First-principles data

Calculations on LiTbSe₂ in #166 with r2SCAN yield an electronic permittivity of 6.13, an ionic permittivity of 13.4, a refractive index of 2.47, a birefringence of 0.231, a reflectance below the gap of 0.180 and an electronic polarisability of 14.1 Å³ per formula unit.